DFT results

Compound & Space group & System & Theory & Result \\
\hline
Y3ZnS2 & Immm & - & DFT (r2SCAN) & imaginary part of the dielectric constant due to interband transitions at 3 eV 6.4; imaginary part of the dielectric constant due to interband transitions at 5 eV 5.0 \\
AsMgPSi & Cc, monoclinic & neutral missing P atom, phosphorus chemical potential at its upper limit & DFT (r2SCAN) & formation energy E$_{f}$ 3.26 eV \\
Br$_{9}$Hf$_{2}$Rb & P2/c, monoclinic & - & hybrid DFT (HSE06) & high-frequency dielectric constant 3.45; optical refractive index 1.86; birefringence Δn 0.044; below-gap reflectance 0.090; electronic dipole polarizability 41.6 Å³ per formula unit \\
Ru$_{2}$WZn & Fm-3m, cubic & - & PET-OMat-S (machine-learned potential) & cell volume per atom 14.4 Å³/atom \\
Hf2N2S & P-3m1 & (0001) surface, ending in half a plane of S over Hf, from the bulk band edges & hybrid DFT (HSE06) & surface electron affinity (EA) 4.98 eV \\
PdAs$_{2}$ (palladium diarsenide) & Pa-3, cubic & neutral missing As atom, arsenic chemical potential at its upper limit & DFT (r2SCAN) & formation energy E$_{f}$ 2.14 eV \\
Hf$_{2}$RuTa$_{2}$W & P4/mmm, tetragonal & superlattice with 1/1 periodicity & DFT (r2SCAN) & cell volume per atom 17.8 Å³/atom \\
V2Si4O11 & P-1 & - & hybrid DFT (HSE06) & enthalpy of formation -2.79 eV atom⁻¹ \\
NbW$_{4}$ & I4/m, tetragonal & isolated Cu solute atom & DFT (r2SCAN) & solution energy of Cu 1.87 eV; enthalpy of solution of Cu at saturation 1.87 eV; relaxation volume of the Cu solute -2.5 Å^3; change in heat of solution ΔH$_{sol}$ on going from the elemental reference to saturation 0.00 eV \\
CuCrHfS4 & P2 & - & DFT (r2SCAN) & hole effective mass at 11° from the a axis 0.65 m0; hole eff. mass (11° from ab-plane normal) 2.3 m0; m$_{h}$* along b 2.3 m0 \\
CuIn$_{4}$Ni & P4/mmm, tetragonal & 3 GPa & DFT (PBEsol) & cell volume per atom 19.1 Å³/atom \\
Cs4UBr7 & C2/m & - & r2SCAN+U & effective density of states in the valence band at room temperature 1.7e+21 per cm³; energy offset ΔE to the next same-spin valence band 0.00 eV; E$_{VBM}$ − E$_{VBM}$(opposite spin) 1.71 eV \\